r2SCAN+rVV10 predicts that TaNbCTe2 [#156] has a DOS at the Fermi level (SOC included) of 0.18 per eV per atom.

r2SCAN predicts that LiCa2Pt4Si3 [P-4m2] has a cell volume per atom of 17.3 Å3/atom.

r2SCAN gives B2O3-II a static relative permittivity of 6.2. In experiments on B2O3 (amorphous), the static permittivity is 3.2 (trace sodium oxide impurity).

HSE06 predicts that RbKCuCl4 [#11] has a theoretical bandgap energy of 2.45 eV.

r2SCAN predicts that TbCr6Ge6 [Amm2] has a maximum sphere-projected spin moment ms without 4f moments of 2.85 μ_B.

r2SCAN+rVV10 predicts that the 121Sb Mössbauer spectrum of LiSrAlSb2 [P3m1] has an average isomer shift relative to InSb of 1.35 mm/s.

MACE-MPA-0 (machine-learned potential) gives delafossite PdCoO2 [R-3m] (+1.5% uniaxial strain along [1-100], other dimensions held) a lowest Γ-point phonon frequency excluding acoustic modes (imaginary reported as negative) of 93.47 cm⁻¹.

r2SCAN with HSE06 band edges predicts that the point defect F_i in Li2B6O9F2 [#9] (growth conditions giving the lowest defect formation energy) has an energy of formation for net charge 0 with the electron chemical potential at the VBM of 2.31 eV and an energy of formation for net charge -1 with the electron chemical potential at the VBM of 4.39 eV.

r2SCAN gives SrCa2S3 [#71] (absolute temperature 600 K) a heat-carrier mean free path (median) of 17 nm, a median group speed of heat-conducting phonon modes of 3.1 km/s and a median phonon scattering time for heat-carrying modes of 5.9 ps.

r2SCAN predicts that the (111) facet of Sr6In2N [#225] (Sr3In termination above N) has a scalar surface stress ½ Tr f (positive if tensile) of 0.1 N/m.

SCAN predicts that Pb2CdSnSe4 [R3m] has a reciprocal of the direction-averaged inverse hole effective mass of 0.238 m_0.

r2SCAN predicts that the GaAs (100)/LaIr2 interface has an energy per unit interface area of 0.16 J/m^2.